Q: What does r2SCAN give for monoclinic HfO₂?
A: The temperature derivative of the valence band maximum energy at 300 K without thermal expansion is 0.36 meV/K, the fixed-lattice zero-point renormalisation of the valence band edge is 260 meV and the valence band edge shift at 300 K (fixed lattice) is 320 meV.